Formula & Space group & Method & Result \\
\hline
Ag$_2$Al$_7$Ba$_3$ & R$\bar{3}$m & DFT-r2SCAN & E_above_hull 60 meV/atom; cohesive energy of the solid 3.32 eV/atom; DOS at the Fermi level 0.43 per eV per atom; γ$_{band}$ 12.1 mJ/(mol K²); crystallographic density D$_x$ 4.77 g/cm³ \\
La$_6$NiSn$_2$ & Fm$\bar{3}$m & DFT-r2SCAN & E_above_hull 60 meV/atom; cohesive energy of the solid 4.38 eV/atom; DOS at the Fermi level 0.87 per eV per atom; γ$_{band}$ 18.36 mJ/(mol K²); crystallographic density D$_x$ 6.72 g/cm³; SOC-corrected formation energy -0.513 eV/atom \\
Co$_3$Ge$_2$Zn$_2$ & R$\bar{3}$m & DFT-r2SCAN & E_above_hull 73 meV/atom; cohesive energy of the solid 3.57 eV/atom; DOS at the Fermi level 0.61 per eV per atom; γ$_{band}$ 10.15 mJ/(mol K²); crystallographic density D$_x$ 8.50 g/cm³ \\
SrLa3Co & Cmmm & DFT-r2SCAN & E_above_hull 101 meV/atom; cohesive energy of the solid 3.60 eV/atom; DOS at the Fermi level 1.43 per eV per atom; γ$_{band}$ 16.80 mJ/(mol K²); crystallographic density D$_x$ 5.09 g/cm³ \\
AlNiZr$_2$ & P2$_1$/m & DFT-r2SCAN & E_above_hull 74 meV/atom; cohesive energy of the solid 5.35 eV/atom; DOS at the Fermi level 0.70 per eV per atom; γ$_{band}$ 6.56 mJ/(mol K²); crystallographic density D$_x$ 6.31 g/cm³ \\
Be$_2$LiRh$_2$ & P4/mbm & DFT-r2SCAN & E_above_hull 0.0 meV/atom; cohesive energy of the solid 4.53 eV/atom; DOS at the Fermi level 0.30 per eV per atom; γ$_{band}$ 3.50 mJ/(mol K²); crystallographic density D$_x$ 7.12 g/cm³ \\
InLa$_4$Ru$_2$ & P1 & DFT-r2SCAN & E_above_hull 69 meV/atom; cohesive energy of the solid 4.75 eV/atom; DOS at the Fermi level 0.71 per eV per atom; γ$_{band}$ 11.76 mJ/(mol K²); crystallographic density D$_x$ 7.08 g/cm³ \\
CoLaNi & P$\bar{6}$m2 & DFT-r2SCAN & E_above_hull 128 meV/atom; cohesive energy of the solid 4.49 eV/atom; DOS at the Fermi level 0.15 per eV per atom; γ$_{band}$ 1.05 mJ/(mol K²); crystallographic density D$_x$ 7.32 g/cm³ \\
Ba$_3$InPd$_8$ & R3m & DFT-r2SCAN & E_above_hull 72 meV/atom; cohesive energy of the solid 4.00 eV/atom; DOS at the Fermi level 0.40 per eV per atom; γ$_{band}$ 11.4 mJ/(mol K²); crystallographic density D$_x$ 9.24 g/cm³ \\
GaNi$_2$V & I4/mmm & DFT-r2SCAN & E_above_hull 10 meV/atom; cohesive energy of the solid 4.51 eV/atom; DOS at the Fermi level 0.54 per eV per atom; γ$_{band}$ 5.08 mJ/(mol K²); crystallographic density D$_x$ 8.29 g/cm³ \\
In$_2$Mg$_7$Pd$_2$ & Immm & DFT-r2SCAN & E_above_hull 36 meV/atom; cohesive energy of the solid 2.60 eV/atom; DOS at the Fermi level 0.28 per eV per atom; γ$_{band}$ 7.4 mJ/(mol K²); crystallographic density D$_x$ 4.61 g/cm³ \\
Gd$_2$Mg$_3$PdRh$_2$Y & Amm2 & DFT-r2SCAN & E_above_hull 0.0 meV/atom; cohesive energy of the solid 4.23 eV/atom; DOS at the Fermi level 0.67 per eV per atom; γ$_{band}$ 14.22 mJ/(mol K²); crystallographic density D$_x$ 6.91 g/cm³ \\
As$_4$Hf$_2$Pd$_4$Zr & Pm & DFT-r2SCAN & E_above_hull 0.0 meV/atom; cohesive energy of the solid 5.08 eV/atom; DOS at the Fermi level 0.09 per eV per atom; γ$_{band}$ 2.3 mJ/(mol K²); crystallographic density D$_x$ 9.82 g/cm³; SOC-corrected formation energy -0.872 eV/atom \\
Ca$_4$SnZn$_3$ & R$\bar{3}$m & DFT-r2SCAN & E_above_hull 97 meV/atom; cohesive energy of the solid 2.37 eV/atom; DOS at the Fermi level 0.61 per eV per atom; γ$_{band}$ 11.60 mJ/(mol K²); crystallographic density D$_x$ 3.88 g/cm³; SOC-corrected formation energy -0.373 eV/atom \\
ordered Hf$_{1.5}$Ti$_{0.5}$Sb & Immm & DFT-r2SCAN & E_above_hull 4 meV/atom; cohesive energy of the solid 5.36 eV/atom; DOS at the Fermi level 0.36 per eV per atom; γ$_{band}$ 2.55 mJ/(mol K²); crystallographic density D$_x$ 10.88 g/cm³; SOC-corrected formation energy -0.554 eV/atom \\
Ge$_2$SrZn$_2$ & I4/mmm & DFT-r2SCAN & E_above_hull 0.0 meV/atom; cohesive energy of the solid 2.92 eV/atom; DOS at the Fermi level 0.17 per eV per atom; γ$_{band}$ 1.95 mJ/(mol K²); crystallographic density D$_x$ 5.96 g/cm³ \\